Computed values

According to EAM (force field), Pd₂Ta₃ in I4/mmm has a unit cell volume of 173.2 Å³ and a number of formula units Z of 2.
At the DFT (PBEsol) level, GaInO3 in P2/m shows a unit cell volume of 177.7 Å³ and a number of formula units Z of 2.
At the revTPSS level, 3C-SiC in F-43m shows a unit cell volume of 82.69 Å³, a number of atoms in the cell of 8 and a volume per atom of 10.34 Å³.
According to r2SCAN+rVV10, SnInSiN₃ in Cc has a unit cell volume of 323.3 Å³, a number of atoms in the cell of 24 and a volume per atom of 13.47 Å³.
According to HSE06 hybrid DFT, Pb₇Si₃ in R3m has a unit cell volume (hexagonal axes, Z = 3) of 1027 Å³ and a volume per atom of 34.22 Å³.
According to HSE06+D3, tetragonal Mn₂Sb in P4/nmm (remark: D3 may have made this false) has a unit cell volume of 123.2 Å³ and a number of formula units Z of 2.
At the r2SCAN meta-GGA level, GdCdZn in P63/mmc shows a unit cell volume (6 atoms) of 135.1 Å³.
At the rev-vdW-DF2 level, PdBi₂PbSe₄ in R-3m shows a unit cell volume (hexagonal axes, Z = 3) of 630.5 Å³.
According to PBE+D3, Ga2InAs2Sb in Cm has a unit cell volume (12 atoms) of 327.5 Å³.
At the r2SCAN meta-GGA level, Na3LiAl4Te8 in P-4 shows a unit cell volume of 532.2 Å³ and a number of formula units Z of 1.
At the r2SCAN meta-GGA level, La2MgGeO6 in R-3 shows a unit cell volume (hexagonal axes) of 352.2 Å³ and a number of atoms in the cell of 30.
At the r2SCAN meta-GGA level, Co₃B₄ in Immm shows a unit cell volume (14 atoms) of 106.4 Å³.